Computed values

phonons at Γ and the response to a field (r2SCAN) predicts that Ce2CdN2Se2 in P42/nmc has a static dielectric constant used in AMSET of 34.2 and a ħω_po of 35 meV.
phonons at Γ and the response to a field (r2SCAN) gives IrZnIn2 in P42/mnm (temperature: 600, bands: hse06, carriers: holes, doping: 19) a static dielectric constant used in AMSET of 27.3 and a ħω_po of 21 meV.